{"formula": "YScBiSe", "sg": "R3m", "xc": "r2SCAN+rVV10", "Vzz at the Bi nucleus [×10²¹ V/m²]": -3.20, "asymmetry parameter of the electric field gradient at Bi": 0.00, "Bi quadrupolar coupling constant CQ (absolute value) [MHz]": 32.6, "highest nuclear quadrupole resonance frequency of bismuth [MHz]": 5.44, "Vzz at the Se nucleus [×10²¹ V/m²]": -2.88, "asymmetry parameter of the electric field gradient at Se": 0.00}